DFT results

TaMo2 [P-3m1] by PBEsol → frequency of the lowest Γ-point optical mode (negative values denote imaginary frequencies) 166.6 cm^-1, phonon-limited basal-plane resistivity at 300 K 4.553 μΩ cm, ρc (phonon-limited, 300 K) 4.255 μΩ cm, total EPC strength λ 0.247, 300 K electron mean free path 18.03 nm
cubic SrF2 [Fm-3m] by LDA → frequency of the lowest Γ-point optical mode (negative values denote imaginary frequencies) 238.7 cm^-1
AlWHfC [No. 187] by PBEsol → frequency of the lowest Γ-point optical mode (negative values denote imaginary frequencies) 57.58 cm^-1, phonon-limited basal-plane resistivity at 300 K 51.13 μΩ cm, ρc (phonon-limited, 300 K) 97.06 μΩ cm, 300 K electron mean free path 2.563 nm
Al5MoWTi [No. 123] by PBEsol → frequency of the lowest Γ-point optical mode (negative values denote imaginary frequencies) 114.6 cm^-1
AlB2-type VB2 [P6/mmm], +1.5% uniaxial strain along [11-20], other dimensions held by r²SCAN → frequency of the lowest Γ-point optical mode (negative values denote imaginary frequencies) 457.8 cm^-1, total EPC strength λ 0.331, 300 K electron mean free path 8.955 nm
alpha-MoB2 [No. 191], 12 GPa by PET-MAD-S 1.6 (machine-learned potential) → frequency of the lowest Γ-point optical mode (negative values denote imaginary frequencies) 357.3 cm^-1
Al2WHf3C2 [No. 156] by PET-MAD-S 1.6 (machine-learned potential) → frequency of the lowest Γ-point optical mode (negative values denote imaginary frequencies) 58.41 cm^-1
Al2GaP2As [No. 119] by PBEsol → frequency of the lowest Γ-point optical mode (negative values denote imaginary frequencies) 90.62 cm^-1, isotropic average of the lattice thermal conductivity tensor at 300 K 37.40 W/m-K, phonon thermal conductivity κph in the plane normal to c at 300 K 42.08 W/m-K, average κL at 300 K (isotopically pure) 38.14 W/m-K
RuCuNi [No. 156] by PET-OMat-S (machine-learned potential) → frequency of the lowest Γ-point optical mode (negative values denote imaginary frequencies) 108.4 cm^-1
HfMoN2 [P-6m2] by r²SCAN → frequency of the lowest Γ-point optical mode (negative values denote imaginary frequencies) 97.47 cm^-1
SrMg2As2 [P-3m1] by PBEsol → frequency of the lowest Γ-point optical mode (negative values denote imaginary frequencies) 106.5 cm^-1, isotropic average of the lattice thermal conductivity tensor at 300 K 7.252 W/m-K, phonon thermal conductivity κph in the plane normal to c at 300 K 7.367 W/m-K, lattice thermal conductivity in the c direction at 300 K 7.021 W/m-K, average κL at 300 K (isotopically pure) 7.335 W/m-K
ZnK4As2 [No. 166], ε_biax = -1% in the (0001) plane by PET-MAD-S 1.6 (machine-learned potential) → frequency of the lowest Γ-point optical mode (negative values denote imaginary frequencies) 42.14 cm^-1, isotropic average of the lattice thermal conductivity tensor at 300 K 1.226 W/m-K, phonon thermal conductivity κph in the plane normal to c at 300 K 1.316 W/m-K, lattice thermal conductivity in the c direction at 300 K 1.045 W/m-K, average κL at 300 K (isotopically pure) 1.230 W/m-K
HgZnS2 [P3m1] by PBE → frequency of the lowest Γ-point optical mode (negative values denote imaginary frequencies) 40.21 cm^-1
calcite CaCO3 [No. 167], 20 GPa by PBEsol → frequency of the lowest Γ-point optical mode (negative values denote imaginary frequencies) -129.9 cm^-1
Sc2InYN4 [Cmmm] by PBEsol → frequency of the lowest Γ-point optical mode (negative values denote imaginary frequencies) 119.3 cm^-1
trigonal Mg3Sb2, under uniaxial strain of -1.5% in the [11-20] direction, other dimensions fixed by r²SCAN → frequency of the lowest Γ-point optical mode (negative values denote imaginary frequencies) 78.94 cm^-1
MoSe2, free-standing 2D crystal by Stillinger-Weber (force field) → frequency of the lowest Γ-point optical mode (negative values denote imaginary frequencies) 166.6 cm^-1
Sn2CuAg [No. 156] by SevenNet-0 (machine-learned potential) → frequency of the lowest Γ-point optical mode (negative values denote imaginary frequencies) 26.61 cm^-1
AgMo3 [No. 221] by PBE → frequency of the lowest Γ-point optical mode (negative values denote imaginary frequencies) 148.0 cm^-1
InAg2Au [No. 187] by PBEsol → frequency of the lowest Γ-point optical mode (negative values denote imaginary frequencies) 50.00 cm^-1, phonon-limited basal-plane resistivity at 300 K 6.843 μΩ cm, ρc (phonon-limited, 300 K) 6.420 μΩ cm, total EPC strength λ 0.279, 300 K electron mean free path 18.14 nm
TiTaCN [P3m1] by r²SCAN → frequency of the lowest Γ-point optical mode (negative values denote imaginary frequencies) 203.0 cm^-1, phonon-limited basal-plane resistivity at 300 K 34.92 μΩ cm, ρc (phonon-limited, 300 K) 18.27 μΩ cm, total EPC strength λ 0.389, 300 K electron mean free path 8.016 nm
ZnCa2N2 [No. 139], 8 GPa by PBE → frequency of the lowest Γ-point optical mode (negative values denote imaginary frequencies) 160.3 cm^-1
AlCu2Pt [No. 164] by EAM (force field) → frequency of the lowest Γ-point optical mode (negative values denote imaginary frequencies) 57.27 cm^-1
HgCdTe2 [No. 156], +0.5% [11-20] uniaxial strain by PET-OMAD-S (machine-learned potential) → frequency of the lowest Γ-point optical mode (negative values denote imaginary frequencies) 18.90 cm^-1